Simulation summary

At the DFT-r2SCAN level, La3Rh2In3 [C2/m] shows a volume of the unit cell (16 atoms) of 417.9 Å³ and a volume per atom of 26.12 Å³.
According to DFT-PBEsol, Mg2CdHg2Te5 [F222] has a volume of the unit cell of 1358 Å³ and a number of formula units Z of 4.
According to DFT-PBEsol, V2PdAuS4 [P312, No. 149] has a volume of the unit cell (Z = 3) of 374.7 Å³ and a volume per atom of 15.61 Å³.
At the DFT-PBEsol level, kotulskite (PdTe) [P63/mmc] shows a volume of the unit cell (4 atoms) of 84.09 Å³.